Simulation summary

crystal & space group & system & method & remark & result \\
\hline
tetragonal La₄Si₂O₇Se₃ & No. 141 & - & r²SCAN & - & bulk modulus B_0 105 GPa \\
tetragonal Ni₃CoSe₂S₂ & No. 111 & (2,2) superlattice & HSE06 & doubtful & max. atomic spin moment m_s 2.188 μB \\
hexagonal intermetallic RuAl₅ & No. 189 & - & r²SCAN & - & ħω_p (intraband, unscreened) 4.18 eV; minimum unscreened ħω_p over polarizations 3.98 eV; lowest-energy plasmon 18.40 eV; total solar absorptance of an opaque surface 43 %; visible light transmission (VLT) through a 10 nm film 9 %; hyperbolic window width 0.00 eV \\
orthorhombic PbZrO₃ (lead zirconium oxide) & No. 38 & (100) facet, top layer ZrO₂, then PbO, from the bulk band edges & HSE06 & - & surface ionization potential 5.2 eV \\
rhombohedral Na₄In₃RuO₈ (sodium indium ruthenium oxide) & No. 166 & - & r²SCAN & - & E_hull 37 meV/atom; crystal binding energy relative to isolated atoms 4.25 eV/atom; calculated density 5.75 g/cm³ \\
Cs2PbBr2F2 & I4/mmm & - & r²SCAN+rVV10 & - & principal component of the electric field gradient at the cesium site 2.32 ×10²¹ V/m²; (V_xx − V_yy)/V_zz at the Cs site 0.00; magnitude of the Cs quadrupole coupling constant 0.192 MHz; frequency of the uppermost Cs NQR line 0.041 MHz; principal component of the electric field gradient at the lead site -15.5 ×10²¹ V/m²; (V_xx − V_yy)/V_zz at the Pb site 0.00 \\
monoclinic Lu₅Ru₂O₁₂ (lutetium ruthenium oxide) & No. 12 & - & r²SCAN & - & lutetium 5d occupation number per atom 1.2; DOS-weighted average of E − E_VBM over occupied Lu 5d states -3.68 eV; lutetium 4f occupation number per atom 14; DOS-weighted average of E − E_VBM over occupied Lu 4f states -2.73 eV; ruthenium 4d occupation number per atom 5.8; DOS-weighted average of E − E_VBM over occupied Ru 4d states -4.61 eV \\
monoclinic In₄BSb₅ & No. 8 & neutral missing Sb atom (next to 4 In), relative to the pure elements, supercell of 30 atoms & HSE06 & doubtful: it includes the strain energy of another functional's geometry & formation energy E_f 2.5 eV \\
cubic BaO(100) deposited on cubic Hg₃S₂Cl₂(100) & - & - & r²SCAN+rVV10 & - & W_sep 0.98 J m-2; shortest nearest-neighbor distance across the interface 2.06 Å; interface dipole potential step ΔV -2.69 eV \\
rhombohedral Bi₃ScO₆ (bismuth scandium oxide) & No. 148 & - & SevenNet-0 (machine-learned potential) & - & formation energy from the elements -1.8 eV/atom \\
monoclinic La₂Zr₂O₇ (lanthanum zirconium oxide) & No. 12 & Cl on the O site, 2c lattice site at (0, 0, 0.5) in reduced coordinates & r²SCAN with HSE06 band edges & - & emission bandwidth at room temperature for hole capture by a center of charge 0 0.65 eV \\
orthorhombic intermetallic MgAl₅ & No. 38 & - & r²SCAN & - & reflectance at 450 nm 92 %; reflectance at 550 nm 92 %; reflectance at 633 nm 92 %; reflectance at 650 nm 92 % \\
orthorhombic intermetallic TaIrCu & No. 44 & - & r²SCAN & - & elastic stiffness constant C11 357 GPa; elastic stiffness constant C12 226 GPa; elastic stiffness constant C13 136 GPa; elastic stiffness constant C22 327 GPa; elastic stiffness constant C23 220 GPa; elastic stiffness constant C33 454 GPa \\
tetragonal K₂O (potassium oxide) & No. 136 & - & LDA & doubtful & hole effective mass m_h* harmonically averaged over directions 2.540 m₀ \\
SrZrP2O8 & C2/m & - & PBEsol & - & V/N 14 Å3/atom \\
cubic KBa₃VSb₄ (potassium barium vanadium antimonide) & No. 218 & - & r²SCAN & - & calculated density 4.56 g/cm³; energy relative to competing phases 96 meV/atom; crystal binding energy relative to isolated atoms 3.31 eV/atom \\
orthorhombic CaVNiSb₂ (calcium vanadium nickel antimonide) & No. 22 & - & PET-OMat-S (machine-learned potential) & - & V/N 22 Å3/atom \\
orthorhombic intermetallic Hf₂Co₇ & No. 69 & (111) facet & r²SCAN & - & specific surface energy 2.5 J m-2 \\
rhombohedral YInTe₂ (yttrium indium telluride) & No. 160 & - & r²SCAN+rVV10 & - & E_hull 43 meV/atom; crystal binding energy relative to isolated atoms 4.12 eV/atom; calculated density 5.66 g/cm³; formation energy with SOC -1.110 eV/atom \\
trigonal Ba₃CoRu₂O₉ (barium cobalt ruthenium oxide) & No. 164 & - & r²SCAN+U shifted to the HSE06 gap & - & computed offset of the absorption onset above the band gap 0.24 eV; direct absorption onset at α = 10 μm⁻¹ 2.44 eV; direct optical absorption coefficient α at λ = 589 nm 0.00 per μm; ideal solar cell efficiency for a 0.5 μm thick absorber with direct absorption only 16.0 % \\
cubic Mn₄GaSe₈ (manganese gallium selenide) & No. 216 & - & r²SCAN & - & Mn 3d PDOS at E_F (states/eV/Mn atom) 0.21; Ga 4s PDOS at E_F (states/eV/Ga atom) 0.033; Ga 4p PDOS at E_F (states/eV/Ga atom) 0.048; Se 4p PDOS at E_F (states/eV/Se atom) 0.25 \\
GdLuO3 & P63/mmc & on the lattice of GdScO3 & PBEsol & - & mean nearest-neighbour (NN) spacing 2.130 Å; average Lu-site bond length (5 nearest neighbors) 2.089 Å \\
ScNb2Al4 & I4/mmm & - & r²SCAN & - & minimum Al–Al interatomic distance 2.66 Å; minimum Nb–Nb interatomic distance 2.72 Å; d_NN(Sc–Al) 2.90 Å \\
botallackite (Cu₂O₃H₃Cl) & - & (20-1) facet, top layer 2 O, then H & r²SCAN+rVV10 & - & specific surface energy 0.5 J m-2 \\
tetragonal intermetallic Ti₃Co₂Au & No. 123 & - & r²SCAN & - & spectral position of the reflectivity minimum 540 nm; reflectivity at the dip wavelength 43 % \\
orthorhombic KNaHgS₂ (potassium sodium mercury sulfide) & No. 67 & - & r²SCAN+rVV10 & - & E_hull 30 meV/atom; crystal binding energy relative to isolated atoms 2.72 eV/atom; calculated density 4.06 g/cm³; formation energy with SOC -0.942 eV/atom \\
cubic La₃Bi₅O₁₂ (lanthanum bismuth oxide) & No. 217 & - & HSE06 & - & computed band gap 3.9 eV \\
orthorhombic Ba₂ZnS₃ (barium zinc sulfide) & No. 62 & neutral missing S atom, sulfur-rich environment & r²SCAN & - & formation energy E_f 3.6 eV \\
tetragonal ZnLi₂GeS₄ & No. 121 & - & PBEsol & - & modulus of rigidity (Hill average) 20.52 GPa; Hill-averaged Young's modulus 53.95 GPa; elastic constant C11 70.41 GPa; elastic constant C12 49.68 GPa; elastic constant C13 34.03 GPa \\
hexagonal Rh₆Sn₃B₂Bi₂ & No. 189 & - & r²SCAN & - & Rh 4d PDOS at E_F (states/eV/Rh atom) 0.48; Sn 5s PDOS at E_F (states/eV/Sn atom) 0.064; Sn 5p PDOS at E_F (states/eV/Sn atom) 0.25; B 2p PDOS at E_F (states/eV/B atom) 0.12; Bi 6s PDOS at E_F (states/eV/Bi atom) 0.078; Bi 6p PDOS at E_F (states/eV/Bi atom) 0.35 \\
monoclinic intermetallic Ag₉Cu & No. 12 & uniaxially strained by +1% along [001] & EAM (force field) & - & energy difference ΔE with respect to the unstrained lattice 0.387 meV/atom; stress along the uniaxial loading direction (positive for tension) 0.737 GPa \\
rhombohedral SrNi₃C₄O₁₂ & No. 155 & - & r²SCAN+U shifted to the HSE06 gap & - & index of refraction at 589 nm for light polarized perpendicular to the c-axis 1.84; refractive index at 589 nm for light polarized along c 1.64 \\